Computed values

At the GAM level, Hf3NiO [Cmcm] shows a calculated VBM–CBM gap of 0.0 eV.

According to HSE, Sr<sub>2</sub>MnReO<sub>6</sub> double perovskite has a calculated VBM–CBM gap of 0.9 eV.

According to HSE, YbNiPtAs2 [P4/mmm] (2 + 2 superlattice) has a calculated VBM–CBM gap of 0.0 eV.

At the HSE level, (NH4)2B12H12 [Fm-3] shows a calculated VBM–CBM gap of 7.0 eV.

According to r²SCAN, Pt<sub>3</sub>Te<sub>8</sub> [R-3] has a calculated VBM–CBM gap of 0.0 eV.

According to r²SCAN, Mn<sub>2</sub>Rh<sub>3</sub>Sn [Cmmm] has a calculated VBM–CBM gap of 0.0 eV.

According to r²SCAN, CaFePtSi<sub>2</sub> [I-4m2] has a calculated VBM–CBM gap of 0.0 eV.

At the HSE level, delafossite YCuO<sub>2</sub> [R-3m] shows a calculated VBM–CBM gap of 3.9 eV. When YCuO2 (phase not stated) is measured, the optical gap is 3.5 eV.